HSE12 gives PdPt₇Si₄ in #121 a volume of the unit cell of 365.8 Å³ and a number of atoms in the cell of 24.

r2SCAN+D4 predicts that A15 V3Ir in Pm-3n has a volume of the unit cell (8 atoms) of 106.8 Å³.

r2SCAN+U predicts that Cs2KFeF6 in Fm-3m has a volume of the unit cell (40 atoms) of 739.6 Å³.

DFT (r2SCAN) gives PON in I212121 a volume of the unit cell of 149.2 Å³ and a number of atoms in the cell of 12.

SG4 gives PtGe₂ in #58 a volume of the unit cell of 103.6 Å³, a number of atoms in the cell of 6 and a volume per atom of 17.27 Å³.

DFT (r2SCAN) gives CrMnB₂ in #38 a volume of the unit cell (Z = 2) of 66.96 Å³.

DFT-PBEsol predicts that Hg₃BeS₄ in #121 has a volume of the unit cell (16 atoms) of 349.6 Å³ and a volume per atom of 21.85 Å³.

PBEsol+D3(BJ) gives Ca₂NI in #166 a volume of the unit cell (hexagonal axes, 12 atoms) of 254.9 Å³.

r2SCAN+rVV10 predicts that WSbO₅ in #2 has a volume of the unit cell (Z = 2) of 160.7 Å³.

DFT (r2SCAN) predicts that BaAgPdZn₂ in #22 has a volume of the unit cell (20 atoms) of 440.7 Å³.

r2SCAN+U gives Li4Mo5O10 in C2 a volume of the unit cell of 410.0 Å³ and a number of atoms in the cell of 38.

BEEF-vdW gives Ba₂CaAu in #123 a volume of the unit cell (Z = 1) of 173.6 Å³.

DFT (r2SCAN) gives IrAg2Sn8 in P-1 a volume of the unit cell of 283.9 Å³, a number of formula units Z of 1 and a volume per atom of 25.81 Å³.

DFT-PBEsol predicts that Ni6BSn2 in P-62m has a volume of the unit cell (9 atoms) of 109.1 Å³.

DFT (r2SCAN) gives CsLuSTe in #160 a volume of the unit cell (hexagonal axes, 12 atoms) of 392.0 Å³.

DFT (r2SCAN) gives La₃SbO₃ in #12 a volume of the unit cell of 622.2 Å³ and a number of formula units Z of 4.

MACE-MPA-0 (machine-learned potential) predicts that PdNiSi₂ in #26 has a volume of the unit cell (8 atoms) of 107.1 Å³.

DFT (r2SCAN) predicts that Hf₆Se₂S in #164 has a volume of the unit cell (Z = 1) of 182.6 Å³ and a volume per atom of 20.29 Å³.

hybrid DFT (HSE06) predicts that La₂Al₃Sn in #25 has a volume of the unit cell of 155.9 Å³, a number of formula units Z of 1 and a volume per atom of 25.98 Å³.

SCAN+rVV10 gives Nb₄CuIn in #97 a volume of the unit cell (12 atoms) of 210.7 Å³.

DFT (r2SCAN) predicts that WC-type ZrSe in #187 has a volume of the unit cell (2 atoms) of 40.24 Å³.

PET-OMat-S (machine-learned potential) predicts that MnFe2Co9 in P4/mmm has a volume of the unit cell of 132.1 Å³, a number of formula units Z of 1 and a volume per atom of 11.01 Å³.

DFT-PBE gives CaSn in Pm-3m a volume of the unit cell (2 atoms) of 58.00 Å³.

DFT (r2SCAN) gives La₂ScInN in #123 a volume of the unit cell (5 atoms) of 121.3 Å³ and a volume per atom of 24.26 Å³.